First-principles data

| Compound | Space group | Method | Remark | Result |
|---|---|---|---|---|
| HfIrCu | Cmcm | OFR2 | - | cell volume V 189.7 Å³; number of atoms in the cell 12; volume per atom 15.81 Å³ |
| Rh$_2$NiCu | Cm | LDA | - | unit cell volume (Z = 2) 96.21 Å³ |
| KAgZnSeS | P$\bar{1}$ | SOGGA | - | unit-cell volume 243.9 Å³; number of atoms in the cell 10 |
| AuInSTe | Cc | r2SCAN | doubtful: two programs disagree under PBEsol | volume of the unit cell (Z = 4) 474.9 Å³ |
| SiGe$_7$ | P3m1 | optB86b-vdW | - | unit cell volume 187.0 Å³; number of formula units Z 1 |
| CoNi$_3$Si$_8$ | R$\bar{3}$m | GFN1-xTB (tight binding) | - | conventional cell volume (hexagonal axes, 36 atoms) 523.8 Å³; volume per atom 14.55 Å³ |
| NbRhSb | F$\bar{4}$3m | r2SCAN | - | volume of the conventional unit cell 237.2 Å³; number of formula units Z 4 |
| Fe$_3$In | Fm$\bar{3}$m | SevenNet-l3i5 (machine-learned potential) | - | unit cell volume (16 atoms) 223.3 Å³ |
| KBO2 | R-3c | HSE06 | - | volume of the conventional unit cell (hexagonal axes) 1053 Å³; number of atoms in the cell 72; volume per atom 14.62 Å³ |
| Ti2TaWCo8 | P3m1 | PET-OMat-S (machine-learned potential) | - | volume of the unit cell 146.8 Å³; number of atoms in the cell 12 |
| Mg3Zn3S5Se | P3m1 | PET-OMat-S (machine-learned potential) | - | unit cell volume (Z = 1) 266.9 Å³; volume per atom 22.24 Å³ |
| MnPd$_3$Ga$_2$ | P4/mmm | PBEsol | - | unit-cell volume 85.88 Å³; number of formula units Z 1; volume per atom 14.31 Å³ |